Calculated properties

With PBEsol+DMFT, we obtain for AlMoCo10 [R-3] a largest long-lived d-shell local moment in the paramagnetic state of 0.591 μB, a max. d-shell μ_inst of 1.756 μB and a quasiparticle mass renormalization of 1.746.
Calculations on Fe2Ni7 [P-31m] with PBEsol+DMFT yield a largest long-lived d-shell local moment in the paramagnetic state of 2.144 μB and a max. d-shell μ_inst of 2.527 μB.
With PBEsol+DMFT, we obtain for the (001) surface of Ta2Rh2In [I4/mmm] (8.4 Å film) a largest long-lived d-shell local moment in the paramagnetic state of 0.068 μB, a max. d-shell μ_inst of 1.237 μB and a quasiparticle mass renormalization of 1.033.
With PBEsol+DMFT, we obtain for KSrRhF6 [P312] a largest long-lived d-shell local moment in the paramagnetic state of 0.016 μB and a max. d-shell μ_inst of 0.782 μB.
Calculations on Ca2Ru2O7 [I41/amd] with PBEsol+DMFT yield a largest long-lived d-shell local moment in the paramagnetic state of 1.665 μB and a max. d-shell μ_inst of 2.227 μB.
With PBEsol+DMFT, we obtain for Ru2Si [Fm-3m] (at 4 GPa) a largest long-lived d-shell local moment in the paramagnetic state of 0.183 μB, a max. d-shell μ_inst of 1.503 μB and a quasiparticle mass renormalization of 1.260.
With PBEsol+DMFT, we obtain for ordered MnCoSi0.5Ge0.5 [P-6m2] a largest long-lived d-shell local moment in the paramagnetic state of 2.538 μB and a max. d-shell μ_inst of 2.943 μB.
With PBEsol+DMFT, we obtain for Co3PdTe8 [C2/m] (-1.6% [010] uniaxial strain) a largest long-lived d-shell local moment in the paramagnetic state of 0.081 μB, a max. d-shell μ_inst of 1.335 μB and a quasiparticle mass renormalization of 1.118.
With PBEsol+DMFT, we obtain for the (100) facet of YNbSi [I4/mmm] (t_film = 3.9 Å) a largest long-lived d-shell local moment in the paramagnetic state of 0.328 μB, a max. d-shell μ_inst of 1.788 μB and a quasiparticle mass renormalization of 1.099.
With PBEsol+DMFT, we obtain for NiTiPt [Imma] (at 4.5 GPa) a largest long-lived d-shell local moment in the paramagnetic state of 0.082 μB, a max. d-shell μ_inst of 1.590 μB and a quasiparticle mass renormalization of 1.181.
Calculations on S at the N position (next to 4 Cr, 1 Mo and 1 Ta) in TaMo2CrN2 [P4mm] (1/8 substitution) with PBEsol+DMFT yield a largest long-lived d-shell local moment in the paramagnetic state of 2.558 μB and a max. d-shell μ_inst of 3.018 μB.
Calculations on RhNiPd4 [Amm2] with PBEsol+DMFT yield a largest long-lived d-shell local moment in the paramagnetic state of 0.780 μB and a max. d-shell μ_inst of 1.334 μB.
Calculations on Ca3Mn6S2I16 [Cm] (middle pair) with PBEsol+DMFT yield a largest long-lived d-shell local moment in the paramagnetic state of 4.859 μB and a max. d-shell μ_inst of 4.873 μB.
With PBEsol+DMFT, we obtain for the (110) surface of PdAuSn [I4mm] (10.0 Å film) a largest long-lived d-shell local moment in the paramagnetic state of 0.013 μB, a max. d-shell μ_inst of 0.641 μB and a quasiparticle mass renormalization of 1.005.
Calculations on MnNiS2O8 [P-3m1] with PBEsol+DMFT yield a largest long-lived d-shell local moment in the paramagnetic state of 4.902 μB and a max. d-shell μ_inst of 4.912 μB.
Calculations on Ge at the O position (site 3 of 4) in NbVO5 [Pnma] (1/20 substitution) with PBEsol+DMFT yield a largest long-lived d-shell local moment in the paramagnetic state of 1.901 μB and a max. d-shell μ_inst of 2.163 μB.
With PBEsol+DMFT, we obtain for Pd2Ni [I4/mmm] a largest long-lived d-shell local moment in the paramagnetic state of 0.701 μB and a max. d-shell μ_inst of 1.065 μB.
With PBEsol+DMFT, we obtain for a neutral Mg-on-Cu antisite in MgH6Cu3O6Cl2 [P-3m1] (36-atom cell) a largest long-lived d-shell local moment in the paramagnetic state of 0.891 μB and a max. d-shell μ_inst of 0.952 μB.
With PBEsol+DMFT, we obtain for Pd2Sn3 [P-3m1] a largest long-lived d-shell local moment in the paramagnetic state of 0.014 μB, a max. d-shell μ_inst of 0.691 μB and a quasiparticle mass renormalization of 1.009.
Calculations on Co4Ag2AlSn [P4/mmm] (superlattice with a 2 + 2 repeat) with PBEsol+DMFT yield a largest long-lived d-shell local moment in the paramagnetic state of 0.583 μB, a max. d-shell μ_inst of 1.477 μB and a quasiparticle mass renormalization of 2.054.
Calculations on the (101) surface of Ba3Ti2O6 [I4/mmm] (7.8 Å film) with PBEsol+DMFT yield a largest long-lived d-shell local moment in the paramagnetic state of 0.895 μB and a max. d-shell μ_inst of 1.381 μB.
With PBEsol+DMFT, we obtain for SrB2MnO6 [R-3] a largest long-lived d-shell local moment in the paramagnetic state of 2.984 μB and a max. d-shell μ_inst of 3.175 μB.
Calculations on ordered W0.5Mo0.5Ge2 [P4/mmm] with PBEsol+DMFT yield a largest long-lived d-shell local moment in the paramagnetic state of 0.034 μB, a max. d-shell μ_inst of 1.711 μB and a quasiparticle mass renormalization of 1.039.
With PBEsol+DMFT, we obtain for PtPd2Au [P4/mmm] a largest long-lived d-shell local moment in the paramagnetic state of 0.083 μB, a max. d-shell μ_inst of 0.720 μB and a quasiparticle mass renormalization of 1.076.
With PBEsol+DMFT, we obtain for VMnFeGa [F-43m] (+3.6% uniaxial strain along [111], other dimensions held) a largest long-lived d-shell local moment in the paramagnetic state of 0.806 μB, a max. d-shell μ_inst of 2.103 μB and a quasiparticle mass renormalization of 1.708.
With PBEsol+DMFT, we obtain for Co3Ni2 [P-3m1] a largest long-lived d-shell local moment in the paramagnetic state of 0.749 μB, a max. d-shell μ_inst of 1.607 μB and a quasiparticle mass renormalization of 2.084.
Calculations on ZrMoNi2Ge4 [P4mm] with PBEsol+DMFT yield a largest long-lived d-shell local moment in the paramagnetic state of 0.137 μB, a max. d-shell μ_inst of 1.756 μB and a quasiparticle mass renormalization of 1.270.
With PBEsol+DMFT, we obtain for a neutral Pt-on-Co antisite (next to 8 Co and 4 Pt) in RhCo5Pt2 [I4/mmm] (32-atom cell) a largest long-lived d-shell local moment in the paramagnetic state of 1.052 μB and a max. d-shell μ_inst of 1.720 μB.
Calculations on CoPd3 [I4/mmm] with PBEsol+DMFT yield a largest long-lived d-shell local moment in the paramagnetic state of 1.911 μB and a max. d-shell μ_inst of 2.006 μB.
Calculations on ZrVMo2N4 [P2/m] (P2/m order with 67% unlike pairs) with PBEsol+DMFT yield a largest long-lived d-shell local moment in the paramagnetic state of 0.291 μB, a max. d-shell μ_inst of 1.734 μB and a quasiparticle mass renormalization of 1.253.
Calculations on BaNi2Si2O7 [I4/mmm] with PBEsol+DMFT (remark: not the ground state) yield a largest long-lived d-shell local moment in the paramagnetic state of 1.868 μB and a max. d-shell μ_inst of 1.902 μB.
With PBEsol+DMFT, we obtain for the (110) facet of VMnRuCo [F-43m] (t_film = 8.2 Å) a largest long-lived d-shell local moment in the paramagnetic state of 3.850 μB and a max. d-shell μ_inst of 3.958 μB.